First-principles data

Q: What does r2SCAN with spin–orbit coupling give for Rb<sub>3</sub>Bi<sub>2</sub>Cl<sub>6</sub>F<sub>3</sub> (P-3m1, no. 164)?
A: The magnitude of the valence-band spin splitting is 0.00 meV, the valence-band linear Rashba/Dresselhaus spin-splitting coefficient is 0.00 eV Å, the conduction-electron spin splitting is 0.00 meV and the conduction-band spin-splitting coefficient α is 0.00 eV Å.

Q: What does r2SCAN give for HfPdZn<sub>4</sub> (P6/mmm, no. 191)?
A: The V/N is 15 Å³ per atom.

Task: estimate the r2SCAN with spin–orbit coupling result for VPd2Pt (I4/mmm).
Answer: anisotropy constant K 4.54 MJ/m³ and E<sub>MCA</sub> 1.7 meV per magnetic atom

Task: estimate the r2SCAN+rVV10 with HSE06 band edges result for P63/mmc Ti2AlC(0001) on Cmcm CaSO4(001) (remark: this method failed a lab check: a barrier's change between two metals on one substrate).
Answer: n-type SBH 2.06 eV and p-type SBH 6.16 eV

Task: estimate the r2SCAN result for BaYBO<sub>4</sub> (P2<sub>1</sub>/m, no. 11).
Answer: elastic constant C<sub>44</sub> 50.7 GPa, elastic constant C<sub>55</sub> 17.5 GPa, elastic constant C<sub>66</sub> 9.7 GPa, elastic constant C<sub>15</sub> -29.0 GPa, elastic constant C<sub>25</sub> -4.6 GPa and elastic constant C<sub>35</sub> 6.2 GPa

Task: estimate the r2SCAN result for LaScCu2As4 (P4mm).
Answer: interband contribution to ε<sub>2</sub> at 3 eV 15 and interband contribution to ε<sub>2</sub> at 5 eV 8.6

Task: estimate the r2SCAN result for Zr<sub>3</sub>SnO (Cmcm, no. 63).
Answer: real part of the dielectric function at 633 nm 2.0 and optical dielectric constant (imaginary part, 633 nm) 19

Q: What does r2SCAN with HSE06 band edges give for a hafnium-for-yttrium substitution in KY<sub>3</sub>F<sub>10</sub> (Fm-3m, no. 225) (in the growth environment that most promotes this defect)?
A: The formation energy for E<sub>F</sub> in the middle of the band gap is -2.21 eV.

Q: What does r2SCAN give for Mg<sub>6</sub>In<sub>5</sub>Sn (Immm, no. 71)?
A: The N_5s(E<sub>F</sub>) of In in states/(eV·In atom) is 0.099, the N_5p(E<sub>F</sub>) of In in states/(eV·In atom) is 0.42, the N_5s(E<sub>F</sub>) of Sn in states/(eV·Sn atom) is 0.079 and the N_5p(E<sub>F</sub>) of Sn in states/(eV·Sn atom) is 0.44.

Task: estimate the HSE06 result for C<sub>18</sub>H<sub>18</sub>O<sub>4</sub> (P-1, no. 2).
Answer: computed band gap 3.9 eV

Q: What does r2SCAN give for MgZr2In5 (Pbam)?
A: The bulk modulus B<sub>0</sub> is 82 GPa.

Q: What does r2SCAN+rVV10 give for amorphous Al52Hf38Si10 oxynitride with 50% N (remark: a learned potential made the glass)?
A: The average Born dynamical charge of aluminum is 2.84 e, the average Born dynamical charge of hafnium is 4.58 e, the average Born dynamical charge of nitrogen is -2.76 e, the average Born dynamical charge of oxygen is -2.31 e and the average Born dynamical charge of silicon is 3.21 e.

Q: What does r2SCAN+U+rVV10 give for barium cobalt orthosilicate (P6<sub>3</sub>, no. 173) (remark: the magnetic order is undecided)?
A: The maximum local magnetic moment is 2.49 μB, the μ_0M_s is 0.00 T and the energy advantage of parallel spin alignment over the best alternative arrangement is -2 meV per magnetic atom.

Task: estimate the r2SCAN with spin–orbit coupling result for ordered W<sub>0.5</sub>Mo<sub>0.5</sub>S<sub>2</sub> (Cmm2, no. 35) (remark: The undoped crystal's own electrons and holes change the coefficient by 10 μV/K or more up to 10¹⁸ per cm³ at 900 K, and the second set's often at heavier doping and lower temperature too. Those values hang on the gap, and on giving electrons and holes the same relaxation time. r2SCAN usually makes a gap too narrow. HSE06 gives these bands a gap of 1.49 eV).
Answer: Seebeck coefficient along a at zero doping and T = 600 K -53 μV K⁻¹, Seebeck coefficient along a at zero doping and T = 900 K -33 μV K⁻¹, intrinsic S<sub>bb</sub>(600 K) 105 μV K⁻¹, intrinsic S<sub>bb</sub>(900 K) 96 μV K⁻¹, intrinsic Seebeck coefficient along the c axis at 600 K -186 μV K⁻¹ and intrinsic Seebeck coefficient along the c axis at 900 K -137 μV K⁻¹

Task: estimate the r2SCAN result for Sr<sub>3</sub>Ca/Al<sub>2</sub>O<sub>3</sub> (remark: a learned potential made the glass).
Answer: Φ<sub>m</sub>,vac (separated metal slab) 2.585 eV

Q: What does PBEsol give for Hf<sub>7</sub>SnO<sub>16</sub> (I-4m2, no. 119)?
A: The modulus of elasticity in shear is 46 GPa and the Young modulus is 128 GPa.

Q: What does r2SCAN give for Pd8AuSb2 (Cm)?
A: The nearest-neighbour bond length d(Pd–Sb) is 2.58 angstrom, the Pd–Pd nearest-neighbor distance is 2.67 angstrom and the nearest-neighbour bond length d(Pd–Au) is 2.71 angstrom.

Task: estimate the r2SCAN+U result for a (100) slab of BiNiO(AsO<sub>4</sub>) (P-1, no. 2) (BiO termination above O).
Answer: position of filled surface states above the valence band edge 0.19 eV and tensile surface stress τ averaged over in-plane directions 0.3 N/m

Task: estimate the r2SCAN+U result for Tl<sub>3</sub>CrF<sub>6</sub> (P2<sub>1</sub>/c, no. 14).
Answer: energy above the ground-state hull 0.0 meV/atom, crystallographic density D<sub>x</sub> 7.15 g cm⁻³ and formation enthalpy with spin-orbit coupling -2.365 eV atom⁻¹

Task: estimate the r2SCAN result for La<sub>6</sub>As<sub>5</sub>Se (C2/m, no. 12).
Answer: net spin moment 0.0 μ_B/atom

Task: estimate the r2SCAN+rVV10 with HSE06 band edges result for Ni on Cu's site in BiCuO2 (P21/m) (in the growth that favours it most).
Answer: formation energy at the VBM for charge state +1 0.21 eV, formation energy at the VBM for charge state 0 1.13 eV and formation energy at the VBM for charge state -1 2.87 eV

Q: What does r2SCAN with HSE06 band edges give for tantalum on the strontium site in Sr<sub>4</sub>Ta<sub>2</sub>O<sub>9</sub> (P6<sub>3</sub>/m, no. 176) (at (0, 0, 0) on the 2b Wyckoff position) (remark: From another starting structure this defect rearranged the whole cell, so a lower form exists, its energies are upper limits, and its levels may be wrong)?
A: The N<sub>unpaired</sub> (q = +3) is 0.00, the N<sub>unpaired</sub> (q = +2) is 1, the N<sub>unpaired</sub> (q = +1) is 2, the N<sub>unpaired</sub> (q = 0) is 3, the N<sub>unpaired</sub> (q = -1) is 0.00 and the N<sub>unpaired</sub> (q = -3) is 2.

Q: What does r2SCAN give for LaPtO<sub>3</sub> (Pbcm, no. 57)?
A: The m*<sub>DOS</sub> (electrons) is 5.6 mₑ, the CB effective density of states at 300 K is 3.3e+20 cm⁻³, the energy of the next same-spin conduction band above the lowest conduction band is 0.47 eV, the m<sub>h</sub>* is 5.5 mₑ, the hole DOS effective mass is 14 mₑ and the VB effective density of states at 300 K is 1.3e+21 cm⁻³.

Q: What does r2SCAN+rVV10 with HSE06 band edges give for a film of MgAu(110) on Cu<sub>3</sub>NbS<sub>4</sub>(110) (remark: this method failed a lab check: a barrier's change between two metals on one substrate)?
A: The n-type SBH is 0.89 eV and the p-type SBH is 1.69 eV.

Q: What does r2SCAN give for FeB-type HfSi (Pnma) (at 600 K) (remark: metallic, and in good metals electrons carry most of the heat; by r2SCAN, their part is 41 W/(m K) at 300 K; the lattice part leaves out scattering by electrons, so may be too high)?
A: The κ<sub>lat</sub> is 18 W m-1 K-1, the κ<sub>lat</sub> without phonon-isotope scattering is 19 W m-1 K-1, the lattice thermal conductivity κ<sub>L</sub> for 100 nm grains is 10 W m-1 K-1, the lattice thermal diffusivity (D<sub>lat</sub>) is 7.5 mm²/s, the constant-volume volumetric heat capacity ρc_v is 2.37 MJ/(m³ K) and the anharmonic phonon linewidth as a percentage of phonon frequency (weighted by heat capacity) is 0.66.

Task: estimate the r2SCAN result for PrMgGa (P-62m, no. 189).
Answer: L* value 82, redness (a*) -3, color parameter b* 7 and chroma in the CIE L*a*b* colour space 8

Q: What does r2SCAN give for YPt<sub>2</sub>In (P6<sub>3</sub>/mmc, no. 194)?
A: The E<sub>form</sub> is -1.1 eV atom⁻¹.

Q: What does r2SCAN give for VRh<sub>2</sub>Pd (P4/mmm, no. 123)?
A: The interband contribution to ε<sub>2</sub> at 3 eV is 22 and the interband contribution to ε<sub>2</sub> at 5 eV is 5.6.

Task: estimate the r2SCAN result for LaNiPdSbAs (P4/nmm).
Answer: V<sub>zz</sub>(La) -3.29 ×10²¹ V/m², η of the EFG at La 0.00, size of the La NMR quadrupolar coupling C<sub>Q</sub> 16.4 MHz, highest La NQR frequency 3.51 MHz, V<sub>zz</sub>(Ni) -0.52 ×10²¹ V/m² and η of the EFG at Ni 0.00

Task: estimate the r2SCAN result for Ca2Pd3Ga4Sn (P-4m2).
Answer: electronic density of states N(E<sub>F</sub>) with SO coupling 0.43 per eV per atom

Q: What does r2SCAN+rVV10 give for C<sub>14</sub>H<sub>10</sub>N<sub>4</sub>O<sub>3</sub> (P-1, no. 2)?
A: The nearest-neighbour bond length d(H–N) is 1.03 angstrom, the nearest-neighbour bond length d(C–H) is 1.08 angstrom, the nearest-neighbour bond length d(O–N) is 1.23 angstrom, the nearest-neighbour bond length d(C–O) is 1.24 angstrom, the nearest-neighbour bond length d(C–N) is 1.31 angstrom and the N–N nearest-neighbor distance is 1.31 angstrom.

Task: estimate the r2SCAN+rVV10 result for zirconium lanthanum oxynitride glass (La/(Zr+La) = 0.18, N/(N+O) = 0.42) (remark: a learned potential made the glass).
Answer: mass density ρ<sub>m</sub> 5.75 g cm⁻³